{"compound": "EuTiCr₃As₅", "space_group": "P6₃mc", "method": "r²SCAN", "unit cell volume (Z = 2) [Å³]": 373.6}
{"compound": "HfTi3O8", "space_group": "Cm", "method": "GGA-PBEsol", "cell volume V [Å³]": 289.3, "number of atoms in the cell": 24}
{"compound": "VZn3", "space_group": "Pm-3m", "method": "LDA", "volume of the unit cell [Å³]": 51.54, "number of atoms in the cell": 4}
{"compound": "YNiAl₂", "space_group": "Cmcm", "method": "HSE06", "unit cell volume [Å³]": 283.1, "number of formula units Z": 4}
{"compound": "Sc₄Ga₇Si", "space_group": "Cm", "method": "r²SCAN", "volume of the conventional unit cell [Å³]": 434.1, "number of atoms in the cell": 24, "volume per atom [Å³]": 18.09}
{"compound": "Pd₆MoSi₆", "space_group": "P6/mmm", "method": "PET-OMat-S (machine-learned potential)", "conventional cell volume [Å³]": 196.6, "number of formula units Z": 1}
{"compound": "CaC2", "space_group": "I4/mmm", "method": "r²SCAN", "volume of the conventional unit cell [Å³]": 95.58, "number of formula units Z": 2, "volume per atom [Å³]": 15.93}
{"compound": "tetragonal barium iron arsenide", "method": "PET-OMat-S (machine-learned potential)", "volume of the conventional unit cell (10 atoms) [Å³]": 201.3}
{"compound": "GaAl₂Sb₃", "space_group": "I-4m2", "method": "PET-OMAD-S (machine-learned potential)", "volume of the conventional unit cell [Å³]": 347.2, "number of atoms in the cell": 12}
{"compound": "Tl2HgSnTe4", "space_group": "I-42m", "method": "r2SCAN+rVV10", "unit-cell volume (Z = 2) [Å³]": 520.8}
{"compound": "rock salt lanthanum monotelluride", "method": "WC", "unit cell volume [Å³]": 264.5, "number of formula units Z": 4}
{"compound": "lithium metagermanate (Li₂GeO₃)", "space_group": "C2/c", "method": "GGA-PBEsol", "volume of the conventional unit cell [Å³]": 405.1, "number of formula units Z": 8, "volume per atom [Å³]": 8.440}
{"compound": "BaPbLaFeO₆", "space_group": "P2₁", "method": "r2SCAN+U", "unit cell volume [Å³]": 278.6, "number of formula units Z": 2}
{"compound": "Y4ZnSi3", "space_group": "P4/mmm", "method": "r²SCAN", "unit cell volume [Å³]": 174.6, "number of formula units Z": 1}
{"compound": "SnPb3Se4", "space_group": "Pm-3m", "method": "GGA-PBEsol", "cell volume [Å³]": 222.5, "number of atoms in the cell": 8, "volume per atom [Å³]": 27.81}
{"compound": "zirconium tritelluride (ZrTe₃)", "space_group": "P2₁/m", "method": "r2SCAN+D3(BJ)", "unit cell volume (Z = 2) [Å³]": 235.3}
{"compound": "Cd7Cu", "space_group": "Fmmm", "method": "HSE12s", "remark": "doubtful: it relaxed to a cell whose proportions differ from the given one's by over 8%", "unit cell volume [Å³]": 680.8, "number of atoms in the cell": 32}
{"compound": "dipotassium tetrafluorozincate (K₂ZnF₄)", "space_group": "I4/mmm", "method": "r2SCAN+rVV10", "unit cell volume (Z = 2) [Å³]": 210.0}
{"compound": "MoCu₁₂", "space_group": "Im-3", "method": "GGA-PBEsol", "conventional cell volume [Å³]": 319.9, "number of formula units Z": 2, "volume per atom [Å³]": 12.30}
{"compound": "LaZnGeI", "space_group": "R-3m", "method": "r2SCAN+D3(BJ)", "unit cell volume (hexagonal axes, 24 atoms) [Å³]": 696.1, "volume per atom [Å³]": 29.01}
{"compound": "Suzuki-type Na₆MgCl₈", "method": "r²SCAN", "cell volume V [Å³]": 1387, "number of atoms in the cell": 60}
{"compound": "HgMg₂Se₂Te", "space_group": "P3m1", "method": "GGA-PBEsol", "cell volume V (6 atoms) [Å³]": 174.2}
{"compound": "MgPtNiAl", "space_group": "F-43m", "method": "r2SCAN+rVV10", "volume of the conventional unit cell [Å³]": 218.2, "number of atoms in the cell": 16}
{"compound": "Rh₂GeSi", "space_group": "Pmn2₁", "method": "r²SCAN", "cell volume [Å³]": 114.6, "number of formula units Z": 2}